Computed values

PET-OMat-S+D3(BJ) (machine-learned potential) run on GaP (gallium phosphide) finished: unit-cell volume (Z = 4) = 161.4 Å³
GGA-PBEsol run on Ca2NCl (R-3m) finished: unit cell volume (hexagonal axes) = 222.3 Å³, number of atoms in the cell = 12